Calculated properties

We ran r2SCAN on Ca$_{3}$O$_{6}$RhY [R$\bar{3}$c, rhombohedral] and found that its first moment of the normalized calcium partial phonon density of states is 204 cm^-1, its first moment of the normalized yttrium partial phonon density of states is 213 cm^-1, its first moment of the normalized rhodium partial phonon density of states is 261 cm^-1 and its first moment of the normalized oxygen partial phonon density of states is 392 cm^-1.

We ran r2SCAN on AlNbV$_{2}$ [Fm$\bar{3}$m, cubic] and found that its first moment of the normalized niobium partial phonon density of states is 190 cm^-1, its first moment of the normalized vanadium partial phonon density of states is 222 cm^-1 and its first moment of the normalized aluminum partial phonon density of states is 295 cm^-1.

When gallium dibromide [Pnna, orthorhombic] is calculated with r2SCAN+rVV10, the first moment of the normalized gallium partial phonon density of states is 122 cm^-1 and the first moment of the normalized bromine partial phonon density of states is 100 cm^-1.

We ran r2SCAN+U on F$_{6}$NaRb$_{2}$V [R$\bar{3}$m, rhombohedral] and found that its first moment of the normalized rubidium partial phonon density of states is 87 cm^-1, its first moment of the normalized sodium partial phonon density of states is 215 cm^-1, its first moment of the normalized vanadium partial phonon density of states is 329 cm^-1 and its first moment of the normalized fluorine partial phonon density of states is 255 cm^-1.

When Ca$_{2}$MgPt$_{2}$ [Immm, orthorhombic] is calculated with r2SCAN, the first moment of the normalized calcium partial phonon density of states is 170 cm^-1, the first moment of the normalized magnesium partial phonon density of states is 244 cm^-1 and the first moment of the normalized platinum partial phonon density of states is 83 cm^-1.

We ran r2SCAN on Cs$_{2}$IrO$_{12}$Te$_{3}$ [C2/m, monoclinic] and found that its first moment of the normalized cesium partial phonon density of states is 66 cm^-1, its first moment of the normalized iridium partial phonon density of states is 192 cm^-1, its first moment of the normalized tellurium partial phonon density of states is 250 cm^-1 and its first moment of the normalized oxygen partial phonon density of states is 437 cm^-1.

When Zn2NiSeO6 [C2/c] is calculated with r2SCAN+U, the first moment of the normalized zinc partial phonon density of states is 189 cm^-1, the first moment of the normalized nickel partial phonon density of states is 239 cm^-1, the first moment of the normalized selenium partial phonon density of states is 324 cm^-1 and the first moment of the normalized oxygen partial phonon density of states is 479 cm^-1.

When Ba$_{2}$O$_{8}$Ru$_{3}$ [C2/m, monoclinic] is calculated with r2SCAN, the first moment of the normalized barium partial phonon density of states is 104 cm^-1, the first moment of the normalized ruthenium partial phonon density of states is 241 cm^-1 and the first moment of the normalized oxygen partial phonon density of states is 417 cm^-1.

When Tl2Pt2O7 [Fd-3m] is calculated with r2SCAN, the first moment of the normalized thallium partial phonon density of states is 106 cm^-1, the first moment of the normalized platinum partial phonon density of states is 207 cm^-1 and the first moment of the normalized oxygen partial phonon density of states is 479 cm^-1.

When Bi3Ru3O11 [Pn-3] is calculated with r2SCAN, the first moment of the normalized bismuth partial phonon density of states is 87 cm^-1, the first moment of the normalized ruthenium partial phonon density of states is 252 cm^-1 and the first moment of the normalized oxygen partial phonon density of states is 426 cm^-1.

When Cl$_{6}$CuOs [C2/m, monoclinic] is calculated with r2SCAN+rVV10, the DOS-weighted average phonon frequency ω$_{av}$ is 186 cm^-1, the Debye temperature θ$_{D}$ from the average phonon frequency is 357 K, the widest gap in the phonon density of states is 35 cm^-1, the energy of zero-point lattice vibrations is 34.7 meV atom⁻¹ and the specific heat at constant volume at 298 K is 0.394 kJ/(kg K).

When Ba6ZrO8 [Fm-3m] is calculated with r2SCAN, the first moment of the normalized barium partial phonon density of states is 96 cm^-1, the first moment of the normalized zirconium partial phonon density of states is 209 cm^-1 and the first moment of the normalized oxygen partial phonon density of states is 297 cm^-1.

We ran r2SCAN+rVV10 on BaP$_{2}$ [P2$_{1}$/c, monoclinic] and found that its first moment of the normalized barium partial phonon density of states is 80 cm^-1 and its first moment of the normalized phosphorus partial phonon density of states is 241 cm^-1.

We ran r2SCAN+rVV10 on Cd$_{2}$K$_{2}$OSe$_{2}$ [C2/m, monoclinic] and found that its first moment of the normalized potassium partial phonon density of states is 113 cm^-1, its first moment of the normalized cadmium partial phonon density of states is 110 cm^-1, its first moment of the normalized oxygen partial phonon density of states is 300 cm^-1 and its first moment of the normalized selenium partial phonon density of states is 125 cm^-1.

We ran r2SCAN on Mg3ZnO4 [P-43m] and found that its first moment of the normalized magnesium partial phonon density of states is 363 cm^-1, its first moment of the normalized zinc partial phonon density of states is 185 cm^-1 and its first moment of the normalized oxygen partial phonon density of states is 452 cm^-1.

When O$_{4}$Y$_{2}$Zn [C2/m, monoclinic] is calculated with r2SCAN, the first moment of the normalized yttrium partial phonon density of states is 198 cm^-1, the first moment of the normalized zinc partial phonon density of states is 169 cm^-1 and the first moment of the normalized oxygen partial phonon density of states is 409 cm^-1.

We ran r2SCAN on PdSnS [Pca21] and found that its DOS-weighted average phonon frequency ω$_{av}$ is 184 cm^-1, its Debye temperature θ$_{D}$ from the average phonon frequency is 352 K, its widest gap in the phonon density of states is 33 cm^-1, its energy of zero-point lattice vibrations is 34.1 meV atom⁻¹ and its specific heat at constant volume at 298 K is 0.270 kJ/(kg K).

When 6H-cadmium iodide [P$\bar{3}$m1, trigonal] is calculated with r2SCAN+rVV10, the first moment of the normalized cadmium partial phonon density of states is 83 cm^-1 and the first moment of the normalized iodine partial phonon density of states is 78 cm^-1.

We ran r2SCAN on NNi$_{2}$Zr$_{4}$ [Fd$\bar{3}$m, cubic] and found that its first moment of the normalized zirconium partial phonon density of states is 171 cm^-1, its first moment of the normalized nickel partial phonon density of states is 137 cm^-1 and its first moment of the normalized nitrogen partial phonon density of states is 483 cm^-1.

When La$_{2}$(HPO$_{3}$)$_{3}$·2H$_{2}$O [P$\bar{1}$, triclinic] is calculated with r2SCAN, the first moment of the normalized lanthanum partial phonon density of states is 132 cm^-1, the first moment of the normalized hydrogen partial phonon density of states is 1563 cm^-1, the first moment of the normalized phosphorus partial phonon density of states is 583 cm^-1 and the first moment of the normalized oxygen partial phonon density of states is 448 cm^-1.

When O$_{12}$RhY$_{6}$ [R$\bar{3}$, rhombohedral] is calculated with r2SCAN, the first moment of the normalized yttrium partial phonon density of states is 186 cm^-1, the first moment of the normalized rhodium partial phonon density of states is 257 cm^-1 and the first moment of the normalized oxygen partial phonon density of states is 404 cm^-1.

When Bi2NiAlO6 [R3, no. 146] is calculated with r2SCAN+U, the first moment of the normalized bismuth partial phonon density of states is 108 cm^-1, the first moment of the normalized nickel partial phonon density of states is 225 cm^-1, the first moment of the normalized aluminum partial phonon density of states is 386 cm^-1 and the first moment of the normalized oxygen partial phonon density of states is 396 cm^-1.

We ran r2SCAN on OsSe2 [Pa-3] and found that its first moment of the normalized osmium partial phonon density of states is 159 cm^-1 and its first moment of the normalized selenium partial phonon density of states is 218 cm^-1.

We ran r2SCAN on U2RhC2 [I4/mmm, no. 139] and found that its first moment of the normalized uranium partial phonon density of states is 115 cm^-1, its first moment of the normalized rhodium partial phonon density of states is 121 cm^-1 and its first moment of the normalized carbon partial phonon density of states is 425 cm^-1.

When chromium germanium telluride [R$\bar{3}$, rhombohedral] is calculated with r2SCAN+rVV10, the first moment of the normalized chromium partial phonon density of states is 199 cm^-1, the first moment of the normalized germanium partial phonon density of states is 191 cm^-1 and the first moment of the normalized tellurium partial phonon density of states is 106 cm^-1.

We ran r2SCAN+rVV10 on VSbSe3 [Pnma] and found that its first moment of the normalized vanadium partial phonon density of states is 219 cm^-1, its first moment of the normalized antimony partial phonon density of states is 108 cm^-1 and its first moment of the normalized selenium partial phonon density of states is 147 cm^-1.

We ran r2SCAN+U+rVV10 on CaCl$_{6}$MnPb [P$\bar{3}$1c, trigonal] and found that its first moment of the normalized calcium partial phonon density of states is 188 cm^-1, its first moment of the normalized lead partial phonon density of states is 62 cm^-1, its first moment of the normalized manganese partial phonon density of states is 147 cm^-1 and its first moment of the normalized chlorine partial phonon density of states is 147 cm^-1.

We ran r2SCAN on GeMgSr [Pnma, orthorhombic] and found that its first moment of the normalized strontium partial phonon density of states is 107 cm^-1, its first moment of the normalized magnesium partial phonon density of states is 208 cm^-1 and its first moment of the normalized germanium partial phonon density of states is 128 cm^-1.

When InIrO$_{4}$ [P2$_{1}$/c, monoclinic] is calculated with r2SCAN, the DOS-weighted average phonon frequency ω$_{av}$ is 377 cm^-1, the Debye temperature θ$_{D}$ from the average phonon frequency is 723 K, the widest gap in the phonon density of states is 45 cm^-1, the energy of zero-point lattice vibrations is 70.1 meV atom⁻¹ and the specific heat at constant volume at 298 K is 0.300 kJ/(kg K).

When IrAs3 [Im-3] is calculated with r2SCAN, the first moment of the normalized iridium partial phonon density of states is 159 cm^-1 and the first moment of the normalized arsenic partial phonon density of states is 214 cm^-1.

We ran r2SCAN+U on MnCrGeO6 [P42nm] and found that its first moment of the normalized manganese partial phonon density of states is 338 cm^-1, its first moment of the normalized chromium partial phonon density of states is 338 cm^-1, its first moment of the normalized germanium partial phonon density of states is 263 cm^-1 and its first moment of the normalized oxygen partial phonon density of states is 499 cm^-1.

We ran r2SCAN on BaGeNi [Pnma, orthorhombic] and found that its first moment of the normalized barium partial phonon density of states is 73 cm^-1, its first moment of the normalized nickel partial phonon density of states is 179 cm^-1 and its first moment of the normalized germanium partial phonon density of states is 151 cm^-1.